First-principles data

Within PBE0, LiAlF₄ (space group Cccm, no. 66) is found to have a unit cell volume of 287.3 Å³ and a number of formula units Z of 4.
Within DFT (r2SCAN), CaPtSi (space group I4₁md, no. 109) is found to have a unit cell volume (Z = 4) of 248.6 Å³.
Within DFT (r2SCAN), Mg₂Hg₂SSe₃ (space group R3m, no. 160) is found to have a unit cell volume (hexagonal axes, 24 atoms) of 647.2 Å³ and a volume per atom of 26.97 Å³.
CsBe₂GaCl₆ (space group C2/c, no. 15) was studied in r2SCAN+rVV10, where its unit cell volume (Z = 4) equals 1196 Å³.
hcp Er was studied in revPBE, where its unit cell volume (2 atoms) equals 63.74 Å³.
Within DFT (r2SCAN), NbPd₄Pt₄ (space group I4/mmm, no. 139) is found to have a unit cell volume of 274.9 Å³ and a number of formula units Z of 2.
Ca₂ZrPbO₆ (space group C2/m, no. 12) was studied in DFT-PBEsol, where its unit cell volume equals 267.0 Å³, its number of formula units Z equals 2 and its volume per atom equals 13.35 Å³.
Within SOGGA11, Sr3PbS (space group Pm-3m) is found to have a unit cell volume (5 atoms) of 193.4 Å³.